Simulation summary

## CdTe [Fddd]
PBE results
volume of the unit cell: 1519 Å³
number of atoms in the cell: 32
volume per atom: 47.48 Å³

## HfTi₂NiSi₄ [Pm]
PBE results
unit cell volume: 118.6 Å³
number of atoms in the cell: 8